Computed values

behierite (TaBO<sub>4</sub>)
functional: DFT-r2SCAN
calculated direct gap E<sub>g</sub>^dir: 4.07 eV

monoclinic Na<sub>2</sub>HgSnS<sub>4</sub> [Pc]
functional: r²SCAN+rVV10
formation energy: -0.79 eV per atom